DFT results

With r²SCAN+rVV10 with HSE06 band edges, we obtain for a Se vacancy in monoclinic Sr4SeS3 [C2/m, monoclinic] (growth conditions giving the lowest defect formation energy) (remark: further charges may be stable) a formation energy with Fermi level in mid gap of -0.67 eV.
Calculations on a Sb-on-P antisite in tetragonal Ga2SbP [I-42d, tetragonal] (growth conditions giving the lowest defect formation energy) with r²SCAN with HSE06 band edges yield a formation energy with Fermi level in mid gap of 0.21 eV.
With r²SCAN with HSE06 band edges, we obtain for an As-for-Si substitution in monoclinic BaSi2O5 (barium disilicate) [C2/c, monoclinic] (8f position, fractional coordinates 0.07, 0.11, 0.77, synthesis conditions most favouring the defect) (remark: further charges may be stable) a formation energy with Fermi level in mid gap of 1.59 eV.
Calculations on a F interstitial defect in zinc-blende GeSi (growth conditions giving the lowest defect formation energy) with r²SCAN with HSE06 band edges yield a formation energy with Fermi level in mid gap of 2.21 eV.
Calculations on a Nb-for-Mo substitution in 2H-molybdenum diselenide (growth conditions giving the lowest defect formation energy) with r²SCAN+rVV10 with HSE06 band edges (remark: The perfect crystal gains by a distortion that a defect or a carrier set off in another calculation, so it is probably unstable at 0 K, and these numbers are for the undistorted form) yield a formation energy with Fermi level in mid gap of -0.22 eV.
Calculations on F on Te's site in KCu3Te2 [C2/m] (site 4i at 0.48 0 0.75, in the growth that favours it most) with r²SCAN with HSE06 band edges yield a formation energy with Fermi level in mid gap of 1.22 eV.
Calculations on Sr on Rb's site in Rb2Pt(CN)4 [Imma] (site 4e at 0 0.25 0.72, in equilibrium with the phases into which the crystal would decompose) with r²SCAN with HSE06 band edges (remark: further charges may be stable) yield a formation energy with Fermi level in mid gap of 0.06 eV.
Calculations on a La vacancy in fergusonite lanthanum niobate (growth conditions giving the lowest defect formation energy) with r²SCAN with HSE06 band edges yield a formation energy with Fermi level in mid gap of 1.91 eV.
With r²SCAN with HSE06 band edges, we obtain for a Sb-for-Ge substitution in monoclinic Be2Ge2As3P [C2, monoclinic] (growth conditions giving the lowest defect formation energy) a formation energy with Fermi level in mid gap of 1.08 eV.